formula  space group  functional  result
TaMo6  R-3m  EAM (force field)  conventional cell volume (hexagonal axes, Z = 3) 333.7 Å³
Cu2HgGa2S5  Cm  r2SCAN meta-GGA  conventional cell volume (Z = 2) 398.4 Å³; volume per atom 19.92 Å³